DFT results

Within r2SCAN+rVV10, La5PdBi2 (Pnma) is found to have a lanthanum 5d occupation number per atom of 2.1, a band center ε_5d − EF of occupied La states of -1.73 eV, a lanthanum 4f occupation number per atom of 0.1, a band center ε_4f − EF of occupied La states of -1.56 eV, a palladium 4d occupation number per atom of 9.1 and a band center ε_4d − EF of occupied Pd states of -3.61 eV.
Within r2SCAN+rVV10, Cs2NdInCl6 (No. 14) is found to have a cesium 5p occupation number per atom of 6.0, an occupied Cs 5p band centre relative to the VBM of -7.51 eV, a neodymium 5d occupation number per atom of 1.6, an indium 5s occupation number per atom of 1.9, an occupied In 5s band centre relative to the VBM of -1.93 eV and an indium 5p occupation number per atom of 0.8.
Within r2SCAN+rVV10, BaSb3 (No. 12) is found to have a barium 5p occupation number per atom of 6.0, a band center ε_5p − EF of occupied Ba states of -14.00 eV, an antimony 5s occupation number per atom of 1.8, a band center ε_5s − EF of occupied Sb states of -9.44 eV, an antimony 5p occupation number per atom of 3.6 and a band center ε_5p − EF of occupied Sb states of -2.83 eV.
Within r2SCAN+rVV10, AcThTe6 (Amm2) is found to have an actinium 6d occupation number per atom of 2.1, an actinium 5f occupation number per atom of 0.5, a band center ε_5f − EF of occupied Ac states of -3.72 eV, a thorium 6d occupation number per atom of 2.5, a thorium 5f occupation number per atom of 0.6 and a band center ε_5f − EF of occupied Th states of -2.15 eV.
Within r2SCAN meta-GGA, V2RhPd (No. 123) is found to have a vanadium 3d occupation number per atom of 3.8, a band center ε_3d − EF of occupied V states of -1.76 eV, a rhodium 4d occupation number per atom of 8.2, a band center ε_4d − EF of occupied Rh states of -3.30 eV, a palladium 4d occupation number per atom of 9.2 and a band center ε_4d − EF of occupied Pd states of -3.81 eV.
ZrPdPt2 (P4/mmm) was studied in r2SCAN meta-GGA, where its zirconium 4d occupation number per atom equals 2.8, its band center ε_4d − EF of occupied Zr states equals -4.44 eV, its palladium 4d occupation number per atom equals 9.2, its band center ε_4d − EF of occupied Pd states equals -4.18 eV, its platinum 5d occupation number per atom equals 9.0 and its band center ε_5d − EF of occupied Pt states equals -4.40 eV.
Within r2SCAN+U, La2CoRhO6 (No. 12) is found to have a rhodium 4d occupation number per atom of 7.0, a band center ε_4d − EF of occupied Rh states of -3.32 eV, an oxygen 2p occupation number per atom of 4.9 and a band center ε_2p − EF of occupied O states of -3.41 eV.
Within r2SCAN meta-GGA, LaSbP2 (No. 8) is found to have a lanthanum 5d occupation number per atom of 2.0, a lanthanum 4f occupation number per atom of 0.2, a band center ε_4f − EF of occupied La states of -1.89 eV, an antimony 5s occupation number per atom of 1.6, a band center ε_5s − EF of occupied Sb states of -9.81 eV and an antimony 5p occupation number per atom of 2.8.
Within r2SCAN+U, CrTiSnO6 (No. 102) is found to have a tin 5p occupation number per atom of 0.8, an occupied Sn 5p band centre relative to the VBM of -4.65 eV, an oxygen 2p occupation number per atom of 4.9 and an occupied O 2p band centre relative to the VBM of -3.04 eV.
CaMgGa (Pmmn) was studied in r2SCAN meta-GGA, where its gallium 4s occupation number per atom equals 1.7, its band center ε_4s − EF of occupied Ga states equals -5.90 eV, its gallium 4p occupation number per atom equals 3.5 and its band center ε_4p − EF of occupied Ga states equals -1.49 eV.
Within r2SCAN+rVV10, C14H8N2O4 (No. 7) is found to have a carbon 2p occupation number per atom of 2.7, an occupied C 2p band centre relative to the VBM of -4.83 eV, a hydrogen 1s occupation number per atom of 0.7, an occupied H 1s band centre relative to the VBM of -5.60 eV, an oxygen 2p occupation number per atom of 4.5 and an occupied O 2p band centre relative to the VBM of -3.53 eV.
TlRhUS3 (No. 63) was studied in r2SCAN meta-GGA, where its uranium 5f occupation number per atom equals 2.9, its band center ε_5f − EF of occupied U states equals -0.97 eV, its sulfur 3p occupation number per atom equals 4.3 and its band center ε_3p − EF of occupied S states equals -3.72 eV.
Sc4Hf3O12 (No. 1) was studied in r2SCAN meta-GGA, where its scandium 3d occupation number per atom equals 1.2, its occupied Sc 3d band centre relative to the VBM equals -2.48 eV, its hafnium 5d occupation number per atom equals 1.7, its occupied Hf 5d band centre relative to the VBM equals -3.14 eV, its oxygen 2p occupation number per atom equals 5.0 and its occupied O 2p band centre relative to the VBM equals -2.04 eV.
Ba2ZrSe2S2 (No. 139) was studied in r2SCAN+rVV10, where its barium 5p occupation number per atom equals 6.0, its occupied Ba 5p band centre relative to the VBM equals -12.35 eV, its zirconium 4d occupation number per atom equals 2.7, its selenium 4p occupation number per atom equals 5.2, its occupied Se 4p band centre relative to the VBM equals -1.18 eV and its sulfur 3p occupation number per atom equals 4.9.
DyAuAl (Pnma) was studied in r2SCAN meta-GGA, where its dysprosium 5d occupation number per atom equals 2.1, its band center ε_5d − EF of occupied Dy states equals -2.53 eV, its gold 5d occupation number per atom equals 9.5, its band center ε_5d − EF of occupied Au states equals -5.47 eV, its aluminum 3p occupation number per atom equals 2.5 and its band center ε_3p − EF of occupied Al states equals -2.72 eV.
Within r2SCAN meta-GGA, MgMn3Ru3As4 (P-6m2) is found to have an arsenic 4p occupation number per atom of 3.8 and a band center ε_4p − EF of occupied As states of -4.74 eV.
La2PN (No. 13) was studied in r2SCAN meta-GGA, where its lanthanum 5d occupation number per atom equals 1.8, its occupied La 5d band centre relative to the VBM equals -2.32 eV, its lanthanum 4f occupation number per atom equals 0.2, its occupied La 4f band centre relative to the VBM equals -1.46 eV, its phosphorus 3p occupation number per atom equals 3.9 and its occupied P 3p band centre relative to the VBM equals -1.41 eV.
Y3Cu11Si4 (No. 194) was studied in r2SCAN meta-GGA, where its yttrium 4d occupation number per atom equals 2.5, its band center ε_4d − EF of occupied Y states equals -2.78 eV, its copper 3d occupation number per atom equals 9.7, its band center ε_3d − EF of occupied Cu states equals -3.43 eV, its silicon 3p occupation number per atom equals 3.4 and its band center ε_3p − EF of occupied Si states equals -3.62 eV.
Within r2SCAN meta-GGA, SrFe4Si6 (No. 121) is found to have an iron 3d occupation number per atom of 7.0, a band center ε_3d − EF of occupied Fe states of -2.06 eV, a silicon 3p occupation number per atom of 2.8 and a band center ε_3p − EF of occupied Si states of -3.46 eV.
LiTl2Np3O12 (No. 166) was studied in r2SCAN meta-GGA, where its thallium 6s occupation number per atom equals 1.9, its occupied Tl 6s band centre relative to the VBM equals -3.68 eV, its thallium 6p occupation number per atom equals 0.3, its occupied Tl 6p band centre relative to the VBM equals -2.97 eV, its neptunium 6d occupation number per atom equals 1.7 and its occupied Np 6d band centre relative to the VBM equals -3.73 eV.
Ti3NbN4 (No. 221) was studied in r2SCAN meta-GGA, where its titanium 3d occupation number per atom equals 2.5, its band center ε_3d − EF of occupied Ti states equals -3.91 eV, its niobium 4d occupation number per atom equals 3.3, its band center ε_4d − EF of occupied Nb states equals -4.87 eV, its nitrogen 2p occupation number per atom equals 4.2 and its band center ε_2p − EF of occupied N states equals -5.79 eV.
VCr2B2 (No. 127) was studied in r2SCAN meta-GGA, where its vanadium 3d occupation number per atom equals 3.8, its band center ε_3d − EF of occupied V states equals -2.64 eV, its chromium 3d occupation number per atom equals 5.2, its band center ε_3d − EF of occupied Cr states equals -2.85 eV, its boron 2p occupation number per atom equals 2.6 and its band center ε_2p − EF of occupied B states equals -4.68 eV.
Au3GeBi (No. 74) was studied in r2SCAN meta-GGA, where its gold 5d occupation number per atom equals 9.7, its band center ε_5d − EF of occupied Au states equals -4.70 eV, its germanium 4s occupation number per atom equals 1.6, its band center ε_4s − EF of occupied Ge states equals -8.83 eV, its germanium 4p occupation number per atom equals 2.9 and its band center ε_4p − EF of occupied Ge states equals -3.68 eV.
Within r2SCAN meta-GGA, Y4Ni2Zn5 (No. 10) is found to have an yttrium 4d occupation number per atom of 2.5, a band center ε_4d − EF of occupied Y states of -1.96 eV, a nickel 3d occupation number per atom of 8.9, a band center ε_3d − EF of occupied Ni states of -1.94 eV, a zinc 3d occupation number per atom of 10 and a band center ε_3d − EF of occupied Zn states of -7.28 eV.
Ru2ZrGa (No. 123) was studied in r2SCAN meta-GGA, where its gallium 4p occupation number per atom equals 2.1 and its band center ε_4p − EF of occupied Ga states equals -3.42 eV.
SrTaGe3 (No. 194) was studied in r2SCAN meta-GGA, where its tantalum 5d occupation number per atom equals 4.1, its band center ε_5d − EF of occupied Ta states equals -2.51 eV, its germanium 4s occupation number per atom equals 1.4, its band center ε_4s − EF of occupied Ge states equals -8.79 eV, its germanium 4p occupation number per atom equals 3.0 and its band center ε_4p − EF of occupied Ge states equals -2.91 eV.
Within r2SCAN meta-GGA, PdAu14As (Amm2) is found to have a palladium 4d occupation number per atom of 9.4, a band center ε_4d − EF of occupied Pd states of -2.25 eV, a gold 5d occupation number per atom of 9.7, a band center ε_5d − EF of occupied Au states of -4.26 eV, an arsenic 4s occupation number per atom of 1.9 and a band center ε_4s − EF of occupied As states of -10.86 eV.
ZrPd12Al3 (No. 123) was studied in r2SCAN meta-GGA, where its zirconium 4d occupation number per atom equals 2.8, its band center ε_4d − EF of occupied Zr states equals -3.05 eV, its palladium 4d occupation number per atom equals 9.3, its band center ε_4d − EF of occupied Pd states equals -2.87 eV, its aluminum 3p occupation number per atom equals 1.9 and its band center ε_3p − EF of occupied Al states equals -3.88 eV.
Cu4ZnIn (No. 216) was studied in r2SCAN meta-GGA, where its copper 3d occupation number per atom equals 9.8, its band center ε_3d − EF of occupied Cu states equals -3.06 eV, its zinc 3d occupation number per atom equals 10, its band center ε_3d − EF of occupied Zn states equals -7.50 eV, its indium 5s occupation number per atom equals 1.4 and its band center ε_5s − EF of occupied In states equals -5.98 eV.
rubidium aluminum sulfate (No. 164) was studied in r2SCAN meta-GGA, where its rubidium 4p occupation number per atom equals 6.0, its occupied Rb 4p band centre relative to the VBM equals -7.95 eV, its aluminum 3p occupation number per atom equals 0.8, its occupied Al 3p band centre relative to the VBM equals -7.46 eV, its sulfur 3p occupation number per atom equals 1.2 and its occupied S 3p band centre relative to the VBM equals -6.47 eV.
Sc5Ru4In (P4/mmm) was studied in r2SCAN meta-GGA, where its scandium 3d occupation number per atom equals 1.8, its band center ε_3d − EF of occupied Sc states equals -1.81 eV, its ruthenium 4d occupation number per atom equals 7.6, its band center ε_4d − EF of occupied Ru states equals -1.75 eV, its indium 5s occupation number per atom equals 1.2 and its band center ε_5s − EF of occupied In states equals -5.72 eV.
CsMnSn3O8 (P1) was studied in r2SCAN+U, where its tin 5p occupation number per atom equals 0.9, its occupied Sn 5p band centre relative to the VBM equals -4.89 eV, its oxygen 2p occupation number per atom equals 5.1 and its occupied O 2p band centre relative to the VBM equals -3.37 eV.